DFT results

We ran r2SCAN+rVV10 on 68.4SiO₂·24.6CaO·7B₂O₃ glass (remark: a learned potential made the glass) and found that its mean bond length is 1.848 Å and its energy of formation is -3.010 eV per atom.